r²SCAN predicts that trigonal Au₁₂Rb₂Sn₇ [No. 147] has a volume of the unit cell of 488.2 Å³, a number of formula units Z of 1 and a volume per atom of 23.25 Å³.
r²SCAN predicts that orthorhombic C₂CsNaPd [No. 25] has a unit cell volume (Z = 1) of 131.6 Å³.